First-principles data

[GW (G0W0@r2SCAN)] VMg2O4 (I41/amd, no. 141): absolute energy difference between the majority- and minority-spin VBMs = 3.45 eV, separation of the spin-resolved conduction band edges Ec↑ and Ec↓ = 0.71 eV, quasiparticle weight at the valence band maximum = 0.72, renormalisation factor Z at the conduction-band minimum = 0.71